First-principles data

| Formula | Method | Remark | Result |
|---|---|---|---|
| a-ZrO2/crystalline RuW interface, with 2 O/nm² at the interface | r2SCAN with HSE06 band edges | a learned potential made the glass; doubtful | p-type Schottky barrier height 3.646 eV |
| a-SiO2/Pd3Zn interface | r2SCAN with HSE06 band edges | a learned potential made the glass; doubtful | p-type Schottky barrier height 4.443 eV |
| a-ZrO2/W3Fe interface | r2SCAN with HSE06 band edges | a learned potential made the glass; doubtful | p-type Schottky barrier height 3.899 eV |
| a-ZrO2/crystalline W3AlN4 interface | r2SCAN with HSE06 band edges | a learned potential made the glass; doubtful | p-type Schottky barrier height 3.729 eV |
| a-ZrO2/crystalline HfZrC2 interface, with 7 O/nm² at the interface | r2SCAN with HSE06 band edges | a learned potential made the glass; doubtful | p-type Schottky barrier height 4.333 eV |
| Ir on amorphous Al2O3 | r2SCAN with HSE06 band edges | a learned potential made the glass; doubtful | p-type Schottky barrier height 3.506 eV |
| BaNi on amorphous Al2O3 | r2SCAN with HSE06 band edges | a learned potential made the glass; doubtful | p-type Schottky barrier height 5.053 eV |
| a-SiO2/W3Sr interface | r2SCAN with HSE06 band edges | a learned potential made the glass; doubtful | p-type Schottky barrier height 6.147 eV |
| a-ZrO2/crystalline TiW interface | r2SCAN with HSE06 band edges | a learned potential made the glass; doubtful | p-type Schottky barrier height 4.116 eV |
| a-ZrO2/crystalline WC interface, with 7 O/nm² at the interface | r2SCAN with HSE06 band edges | a learned potential made the glass; doubtful | p-type Schottky barrier height 3.712 eV |
| film of a-Si0.8Ge0.2O2 on GaN | r2SCAN with hybrid band edges | a learned potential made the glass | valence-band edge of GaN above that of Si0.8Ge0.2O2 2.635 eV |
| crystalline Ti3Ir on amorphous HfSiO4 | r2SCAN with HSE06 band edges | a learned potential made the glass; doubtful | p-type Schottky barrier height 4.701 eV |
| a-Al2O3/CrPb interface | r2SCAN with HSE06 band edges | a learned potential made the glass; doubtful | p-type Schottky barrier height 4.044 eV |
| a-HfO2/crystalline Pd interface | r2SCAN with HSE06 band edges | a learned potential made the glass; doubtful | p-type Schottky barrier height 2.894 eV |
| film of a-Al0.7Mg0.3O1.35 on GaN | r2SCAN with hybrid band edges | a learned potential made the glass | valence-band edge of GaN above that of Al0.7Mg0.3O1.35 1.824 eV |
| a-Al2O3/Y3Ir interface | r2SCAN with HSE06 band edges | a learned potential made the glass; doubtful | p-type Schottky barrier height 4.95 eV |
| a-SiO2/Ca3Al interface | r2SCAN with HSE06 band edges | a learned potential made the glass; doubtful | p-type Schottky barrier height 6.34 eV |
| a-SiO2/CdRh interface | r2SCAN with HSE06 band edges | a learned potential made the glass; doubtful | p-type Schottky barrier height 5.35 eV |